Computed values

## ordered In0.8Al0.2As (space group I-4)
HSE06 results
conventional cell volume: 543.1 Å³
number of atoms in the cell: 20
volume per atom: 27.15 Å³

## wurtzite SiGe
SevenNet-l3i5 (machine-learned potential) results
conventional cell volume: 87.69 Å³
number of formula units Z: 2

## HfSi6C2Ge5 (space group R3m)
HSE06 results
conventional cell volume (hexagonal axes, Z = 3): 790.9 Å³

## high-temperature clinoenstatite (MgSiO3)
MACE-MPA-0 (machine-learned potential) results
conventional cell volume (Z = 8): 447.3 Å³